Formula, Space group, Method, Unit cell volume (16 atoms) [Å³], Volume per atom [Å³]
HfV3N4, "I4/mmm, no. 139", BEEF-vdW, 154.4, 9.649